We ran r²SCAN on Pd7Ni2Sn2Sb (P-3m1) (at 4 GPa) and found that its density of states within about 0.4 eV of the Fermi level is 0.488 states/eV per atom.
When the neutral In vacancy (site 1 of 4) in CaLa2In9 (P4/mmm, no. 123) (24-atom cell) is calculated with r2SCAN+SOC, the density of states within about 0.4 eV of the Fermi level is 0.478 states/eV per atom.